1. TiCoAs (Pnma): r2SCAN volume 13.3 Å^3/atom
2. wurtzite-stannite Cu2HgSiS4, substitutional cobalt impurity at the copper site: the study of a defect (r²SCAN, along one configuration coordinate) defect emission linewidth (FWHM) at T = 300 K 0.26 eV, total Huang-Rhys (HR) factor of the defect centre 8.5
3. hexagonal PrAgPb (P6_3mc, #186): r2SCAN unscreened Drude plasma energy 1.58 eV, lowest of the three principal unscreened plasma energies 1.11 eV, lowest plasmon energy 10.84 eV, fraction of incident sunlight absorbed by an opaque specimen 47 %, VLT (10 nm film) 21 %, hyperbolic bandwidth 0.00 eV
4. Y2RuIr3Si4 (P-4m2): r2SCAN imaginary dielectric function ε2 (interband only) at 3 eV 11, imaginary dielectric function ε2 (interband only) at 5 eV 8.3
5. monoclinic bismuth manganese trioxide (BiMnO3) (P2_1/c, #14): r²SCAN+U E above hull 22 meV/atom, crystal density 8.39 g/cm³, formation energy per atom including spin-orbit coupling -1.591 eV atom⁻¹ [experiment: BiMnO3 (perovskite): density = 8.43 g/cm³ (from unit-cell volume)]
6. MgPb3S2Se2 (R-3m), (10-10) surface, 4.7 Å film: HSE06 surface energy per unit area 0.18 J m-2
7. rhombohedral hafnium(IV) selenide (HfSe2) (R-3m, #166), holes in the valence band: HSE06 + spin-orbit coupling Seebeck coefficient at 300 K and a carrier concentration of 1e+18 cm⁻³ 394 μV K⁻¹, Seebeck coefficient at 300 K and a carrier concentration of 1e+19 cm⁻³ 207 μV K⁻¹, Seebeck coefficient at 300 K and a carrier concentration of 1e+20 cm⁻³ 84 μV K⁻¹, Seebeck coefficient at 300 K and a carrier concentration of 1e+21 cm⁻³ 26 μV K⁻¹
8. hexagonal V4GaC2As (P-6m2, #187): r2SCAN C11 339 GPa, C12 96.5 GPa, C13 143 GPa, C33 328 GPa, C44 164 GPa